According to PBEsol, TiVMo6 (P4/mmm) has an elastic stiffness c33 of 430.3 GPa, an elastic stiffness c44 of 78.61 GPa, a Poisson's ratio (Voigt–Reuss–Hill average) of 0.326, a v$_{L}$ (polycrystal) of 6.374 km s⁻¹, a transverse acoustic velocity v$_{T}$ in polycrystalline form of 3.239 km s⁻¹ and an elastic-constant Debye temperature T$_{D}$ of 438.7 K. According to HSE06+D3, alpha-CsCl (Pm-3m, no. 221) has an elastic stiffness c33 of 39.0 GPa, an elastic stiffness c44 of 10.5 GPa and an elastic stiffness c66 of 10.5 GPa. Experimentally, it has a C44 of 8 GPa (single crystal, 293 K, ultrasonic). At the PBEsol level, BaCd$_{2}$ (P6/mmm, no. 191) shows an elastic stiffness c33 of 18.17 GPa, an elastic stiffness c44 of 12.39 GPa, a Poisson's ratio (Voigt–Reuss–Hill average) of 0.303, a v$_{L}$ (polycrystal) of 2.473 km s⁻¹, a transverse acoustic velocity v$_{T}$ in polycrystalline form of 1.314 km s⁻¹ and an elastic-constant Debye temperature T$_{D}$ of 139.9 K. At the revTPSS level, CdTe shows an elastic stiffness c33 of 48.0 GPa, an elastic stiffness c44 of 18.3 GPa and an elastic stiffness c66 of 18.3 GPa. In the lab, it shows a C44 of 20.18 GPa (293 K). According to PBEsol, NbCo$_{3}$Al$_{2}$ (P4/mmm, no. 123) has an elastic stiffness c33 of 323.7 GPa, an elastic stiffness c44 of 135.2 GPa, a Poisson's ratio (Voigt–Reuss–Hill average) of 0.268, a v$_{L}$ (polycrystal) of 6.918 km s⁻¹, a transverse acoustic velocity v$_{T}$ in polycrystalline form of 3.897 km s⁻¹ and an elastic-constant Debye temperature T$_{D}$ of 563.2 K. According to PBEsol, MoIr$_{4}$Rh$_{2}$Ga (P4/mmm, no. 123) has an elastic stiffness c33 of 486.9 GPa, an elastic stiffness c44 of 224.4 GPa, a highest Γ-point phonon frequency of the simulation cell of 211.6 cm^-1, a ΔE$_{mix}$ vs. P4/mmm MoRh$_{6}$Ga and P4/mmm MoIr$_{6}$Ga of -12.86 meV per atom, a Poisson's ratio (Voigt–Reuss–Hill average) of 0.269 and a v$_{L}$ (polycrystal) of 5.674 km s⁻¹. According to PBEsol, Rb$_{2}$CsNbO$_{4}$ (I-42m, no. 121) has an elastic stiffness c33 of 26.21 GPa, an elastic stiffness c44 of 12.44 GPa, a Poisson's ratio (Voigt–Reuss–Hill average) of 0.383, a v$_{L}$ (polycrystal) of 3.116 km s⁻¹, a transverse acoustic velocity v$_{T}$ in polycrystalline form of 1.356 km s⁻¹ and an elastic-constant Debye temperature T$_{D}$ of 157.2 K. At the r2SCAN+D4 level, cubic EuF$_{2}$ shows an elastic stiffness c33 of 126 GPa, an elastic stiffness c44 of 31.6 GPa and an elastic stiffness c66 of 31.6 GPa. Experiment gives it a C44 of 29.9 GPa (fluorite, single crystal, 300 K, ultrasonic).